Computed values

| formula | space group | case | method | remark | result |
|---|---|---|---|---|---|
| VP<sub>2</sub> | C2/m | ε_[001] = -1.6%, uniaxial | PBEsol+DMFT | - | largest screened d-shell local moment in the paramagnetic phase 0.043 Bohr magnetons; largest instantaneous d-electron local moment 1.782 Bohr magnetons; quasi-particle mass in units of the bare band mass 1.146 |
| (201) Y<sub>4</sub>GeTe<sub>3</sub> surface | Cmmm | - | DFT (r2SCAN) | on (201), N next to Y, H to Ge and Y | dissociative adsorption barrier of gas-phase NH<sub>3</sub> (r2SCAN) 0.09 eV; energy barrier for NH<sub>3</sub> dissociation from the molecularly adsorbed state (r²SCAN) 1.12 eV; r2SCAN saddle-point energy for NH<sub>3</sub> dissociation 0.09 eV |
| CuAl<sub>2</sub>(101)/NiSb(10-10) interface | - | - | r2SCAN+rVV10 | - | work per unit area to separate the interface into two free surfaces 1.66 J/m²; shortest film–substrate distance 2.36 angstrom; Φ(film) − Φ(substrate) -0.18 eV |
| CuMn<sub>2</sub>GeS<sub>4</sub> | I-42m | - | DFT (r2SCAN) | - | volume magnetization μ<sub>0M</sub> 0.63 T; Fermi-level spin polarization -26 % |
| LiAlTe<sub>2</sub> | I-42d | temperature: 300, mass of: Li, mass: 64.0 | Boltzmann equation in r2SCAN+rVV10, with Li's mass set to 64 | - | orientation-averaged phonon thermal conductivity at room temperature from the Boltzmann transport equation using r²SCAN and a modified mass for one element 3.64 W/m·K; maximum directional κ<sub>L</sub> at room temperature from the r2SCAN phonon Boltzmann transport equation with one element's mass modified 4.08 W/m·K; lowest directional κ<sub>L</sub> at room temperature (r2SCAN, phonon BTE, mass of one element altered) 3.42 W/m·K; κ<sub>lat</sub> anisotropy ratio (max/min) at room temperature from the r2SCAN phonon BTE with mass substitution on a single element 1.19; κ<sub>lat</sub> (avg., isotopically pure, 300 K, r2SCAN-BTE, mass of one element modified) 3.71 W/m·K; average frequency-normalised phonon broadening at room temperature from Boltzmann transport in r2SCAN with a modified mass for one element 1.16 % |
| MgPd<sub>5</sub>Se | P4/mmm | - | DFT (PBEsol) | without LO-TO splitting | highest phonon wavenumber at q = 0 (without LO–TO splitting) 267 cm⁻¹ |
| (20-1) AgCuZrTe<sub>3</sub> surface | C2/m | outermost layer Te, subsurface Te and Zr, from the bulk band edges | r2SCAN+rVV10 | - | surface EA 4.44 eV |
| ScTeI | P3m1 | - | r2SCAN+D3(BJ) | - | calculated widest band gap in the vicinity of the Fermi level 1.583 eV; calculated gap between the highest occupied and lowest unoccupied levels 1.583 eV |